Simulation summary

[DFT-r2SCAN] Zn2SnGeAs4 in C2, No. 5: volume of the conventional unit cell = 382.7 Å³, number of formula units Z = 2
[EAM (force field)] Ni2AgCu3 in Pm, No. 6: volume of the conventional unit cell = 76.43 Å³, number of formula units Z = 1
[DFT-PBEsol] HgZnS2 in R3m, No. 160: volume of the unit cell (hexagonal axes) = 266.5 Å³, number of formula units Z = 3, volume per atom = 22.21 Å³
[DFT-PBEsol] WTa2VC3 in R3m, No. 160: conventional cell volume (hexagonal axes) = 235.5 Å³, number of formula units Z = 3
[r2SCAN+D3(BJ)-ATM] SbO2IF8 in P21/c, No. 14: volume of the conventional unit cell (48 atoms) = 661.0 Å³
[GAM] TiNbZn6 in P4/mmm: volume of the unit cell = 124.2 Å³, number of atoms in the cell = 8
[OFR2] Ga3Al2N4As in R3m, No. 160: unit cell volume (hexagonal axes) = 401.5 Å³, number of formula units Z = 3
[DFT-PBEsol] In2Ga2Al3P7 in I-4m2, No. 119: volume of the unit cell = 606.2 Å³, number of formula units Z = 2
[DFT-r2SCAN] tetragonal palladium difluoride: conventional cell volume = 84.24 Å³, number of atoms in the cell = 6, volume per atom = 14.04 Å³
[vdW-DF-cx] TiTe4 in P4/mcc, No. 124: cell volume = 290.5 Å³, number of formula units Z = 2, volume per atom = 29.05 Å³
[DFT-r2SCAN] LiPt3Sn2 in R-3m, No. 166: volume of the unit cell (hexagonal axes, Z = 3) = 319.0 Å³
[DFT (LDA)] CrMnCl6 in R3, No. 146: unit cell volume (hexagonal axes) = 465.3 Å³, number of formula units Z = 3
[DFT-PBEsol] BaSrIrO4 in I4mm: unit-cell volume (14 atoms) = 200.6 Å³
[DFT-r2SCAN] Cu5SbSiS7 in P1, No. 1: unit cell volume = 260.4 Å³, number of formula units Z = 1
[EAM (force field)] Mg5Au in R32, No. 155: unit cell volume (hexagonal axes, 18 atoms) = 382.7 Å³, volume per atom = 21.26 Å³
[DFT-r2SCAN] V4Zn5 in I4/mmm, No. 139: unit cell volume (18 atoms) = 247.1 Å³
[DFT-r2SCAN] Mg2FeIrAs2 in P-1, No. 2: unit cell volume = 201.0 Å³, number of formula units Z = 2
[DFT-PBEsol] Na2PdO2 in Cmc21, No. 36: conventional cell volume (20 atoms) = 259.0 Å³
[DFT (LDA)] AlInGaTe3 in C2/m, No. 12: unit cell volume = 618.5 Å³, number of atoms in the cell = 24, volume per atom = 25.77 Å³
[vdW-DF2] Gd3Ga5O12 in Ia-3d: unit cell volume = 2062 Å³, number of formula units Z = 8, volume per atom = 12.89 Å³
[PET-OMat-S (machine-learned potential)] Ca3Zn3BiSb2H3 in R3, No. 146: volume of the conventional unit cell (hexagonal axes, Z = 3) = 735.3 Å³
[DFT-HSE06] Pd2Cu7Sn3 in Imm2, No. 44: volume of the conventional unit cell (Z = 2) = 354.7 Å³
[MS-B86bl] Hf2ZrW3N6 in P-62m: unit cell volume (12 atoms) = 132.2 Å³
[r2SCAN+rVV10] C6H12Cl2HgN4Te3 in P-1, No. 2: cell volume V (Z = 2) = 771.0 Å³
[DFT-HSE06] Ba2Ge3SiO10 in Pc: volume of the unit cell = 523.2 Å³, number of formula units Z = 2
[DFT-PBEsol] PtCd3Ag in Cm, No. 8: unit cell volume = 178.2 Å³, number of formula units Z = 2
[DFT-r2SCAN] In8SnO8 in Fm-3m, No. 225: unit cell volume (Z = 4) = 1202 Å³, volume per atom = 17.68 Å³
[DFT-HSE06] Zn2Sn2AsBiSb2 in C2, No. 5: volume of the unit cell (Z = 2) = 491.8 Å³, volume per atom = 30.74 Å³
[DFT-PBEsol] In4Ga3P6Sb in R3m, No. 160: conventional cell volume (hexagonal axes) = 1021 Å³, number of atoms in the cell = 42, volume per atom = 24.31 Å³
[DFT-r2SCAN] B2 SiRu: unit-cell volume (2 atoms) = 24.70 Å³
[DFT (LDA)] CaIrNiP2 in I-4m2: unit cell volume = 145.6 Å³, number of formula units Z = 2, volume per atom = 14.56 Å³
[BEEF-vdW] MgAg2TiSe4 in I-4: cell volume V = 438.2 Å³, number of formula units Z = 2